Computed values

substitutional In on the Si site at the β-Si3N4/Si(111) interface, incorporated dose: 1.95x10^14 at/cm2 | r²SCAN (remark: the reference site may not be converged; an idealized interface; this method failed its lab check) | segregation energy from bulk Si -0.84 eV
monoclinic AlBaBO4 [P21/c, monoclinic] | HSE06 | calculated E_g (direct) 5.72 eV | calculated band-gap energy (incl. SOC) 5.68 eV